First-principles data

With DFT-r2SCAN, we obtain for Rb3Cu8S6 in C2/m, No. 12 an absorption cross section per unit volume of a small sphere in water from 400 to 700 nm of 5.7 μm²/μm³ and an absorption cross section per unit volume of a small sphere in water from 700 to 1350 nm of 2.6 μm²/μm³.
With DFT-r2SCAN, we obtain for Zr2CP in R-3m an absorption cross section per unit volume of a small sphere in water from 400 to 700 nm of 12 μm²/μm³ and an absorption cross section per unit volume of a small sphere in water from 700 to 1350 nm of 9.0 μm²/μm³.
With DFT-r2SCAN, we obtain for La2Pt4CuZn3 in P-4m2, No. 115 an absorption cross section per unit volume of a small sphere in water from 400 to 700 nm of 18 μm²/μm³ and an absorption cross section per unit volume of a small sphere in water from 700 to 1350 nm of 5.1 μm²/μm³.
With DFT-r2SCAN, we obtain for CaYNi2Si4 in Amm2, No. 38 an absorption cross section per unit volume of a small sphere in water from 400 to 700 nm of 16 μm²/μm³ and an absorption cross section per unit volume of a small sphere in water from 700 to 1350 nm of 9.6 μm²/μm³.
Calculations on BaIr2SnSb in P2_1/m, No. 11 with DFT-r2SCAN yield an absorption cross section per unit volume of a small sphere in water from 400 to 700 nm of 25 μm²/μm³ and an absorption cross section per unit volume of a small sphere in water from 700 to 1350 nm of 6.1 μm²/μm³.
Calculations on ordered TiCu2Ga0.5Al0.5 in P4/mmm, No. 123 with DFT-r2SCAN yield an absorption cross section per unit volume of a small sphere in water from 400 to 700 nm of 14 μm²/μm³ and an absorption cross section per unit volume of a small sphere in water from 700 to 1350 nm of 6.8 μm²/μm³.
Calculations on Pd4InSb12 in Im-3, No. 204 with r²SCAN+rVV10 yield an absorption cross section per unit volume of a small sphere in water from 400 to 700 nm of 12 μm²/μm³ and an absorption cross section per unit volume of a small sphere in water from 700 to 1350 nm of 4.8 μm²/μm³.
Calculations on TaNi2Ir in Cmcm, No. 63 with DFT-r2SCAN yield an absorption cross section per unit volume of a small sphere in water from 400 to 700 nm of 8.2 μm²/μm³ and an absorption cross section per unit volume of a small sphere in water from 700 to 1350 nm of 2.4 μm²/μm³.
Calculations on PtSe4 in P2_1/c, No. 14 with r²SCAN+rVV10 yield an absorption cross section per unit volume of a small sphere in water from 400 to 700 nm of 11 μm²/μm³ and an absorption cross section per unit volume of a small sphere in water from 700 to 1350 nm of 3.2 μm²/μm³.
With DFT-r2SCAN, we obtain for SrAgZn in C2/m an absorption cross section per unit volume of a small sphere in water from 400 to 700 nm of 26 μm²/μm³ and an absorption cross section per unit volume of a small sphere in water from 700 to 1350 nm of 5.7 μm²/μm³.
With r²SCAN+rVV10, we obtain for ordered RbZnSb0.5As0.5 in P-6m2, No. 187 an absorption cross section per unit volume of a small sphere in water from 400 to 700 nm of 6.5 μm²/μm³ and an absorption cross section per unit volume of a small sphere in water from 700 to 1350 nm of 1.5 μm²/μm³.
Calculations on HgOsO4 in C2/c with r²SCAN+rVV10 yield an absorption cross section per unit volume of a small sphere in water from 400 to 700 nm of 18 μm²/μm³ and an absorption cross section per unit volume of a small sphere in water from 700 to 1350 nm of 3.8 μm²/μm³.